Compound	Space group	Functional	√⟨u²⟩ per Cartesian component for Ba at 0 K [Å]	√⟨u²⟩ per Cartesian component for Ta at 0 K [Å]	√⟨u²⟩ per Cartesian component for O at 0 K [Å]
barium tantalum oxide (BaTaO3)	Pm-3m	r2SCAN	0.035	0.025	0.054